At the HSE06+D3 level, WBSeS2 (R3m) shows a magnetic moment of 0.00 μB per formula unit.

According to r²SCAN, rhombohedral K₆CdF₁₂ (R-3) has a net moment of 4.00 μB/formula unit.

According to r²SCAN, hexagonal Li₂Ni₃NbO₈ (P6₃mc) (remark: another spin order may be lower) has a net moment per formula unit of 3.00 μB.

According to r²SCAN, hexagonal LiCu₂Ga (P6₃/mmc) has a magnetic moment of 0.00 μB per formula unit.

According to r²SCAN, tetragonal Rb₃TaO₄ (I-42m) has a total spin moment of 0.00 μB per formula unit.

According to HSE, K6Ta4O13 (P4/mmm) has a total spin moment per formula unit of 0.00 μB.

According to r²SCAN, hexagonal ReTc₂C (P-6m2) has a net moment of 0.00 μB/formula unit.

According to HSE, PrZrO2N (P21/c) (remark: 4f moments left out) has a total magnetic moment per formula unit of 0.00 μB.